| Compound | Symmetry | Functional | Remark | Result |
|---|---|---|---|---|
| CoAsS4 | C2/m | rev-vdW-DF2 | doubtful: it includes the strain energy of another functional's geometry | formation energy per atom -0.4 eV/atom |
| CaCuAuSn2 | P1 | SevenNet-0 (machine-learned potential) | - | bulk elastic modulus 56 GPa |